First-principles data

According to strained cells' stresses (r²SCAN+rVV10), thallium indium diselenide [#166] (temperature: 600, bands: hse06, carriers: electrons, doping: 19) has a longitudinal modulus, as AMSET was given it of 80 GPa.
According to r²SCAN+rVV10, CeSiI [#164] has a plasma frequency of 2.56 eV, a rms Fermi velocity of 4.36 ×10⁵ m/s, a resistivity times mean free path of 35.3 ×10⁻¹⁶ Ω m², a lowest plasma frequency of 0.28 eV, a highest plasma frequency of 3.13 eV and a resistivity times mean free path along best axis of 23.7 ×10⁻¹⁶ Ω m².
At the r²SCAN+rVV10 level, C8H8Br2F2 [#14] shows a gap slope with pressure of 117 meV/GPa, a theoretical gap slope with log volume of -1.26 eV, a theoretical least direct gap slope with log volume of -1.29 eV and a hydrostatic bulk modulus of 10.8 GPa.
According to r²SCAN+rVV10, InBiAg2S4 [#31] has an energy above hull of 76 meV/atom, a cohesive energy of 3.35 eV/atom, a density of 5.57 g/cm³ and a formation energy with spin-orbit coupling of -0.331 eV/atom.